Computed values

[HSE] Ag3Sn2Ge3P6 (110) (space group I-43m, cubic), terminated by a half layer of Ag over Ge2P3, from the bulk band edges: surface electron affinity = 4.60 eV
[r2SCAN+rVV10] Sr2SnSe4 (space group P21/m, monoclinic): calculated least direct gap with spin-orbit coupling = 1.69 eV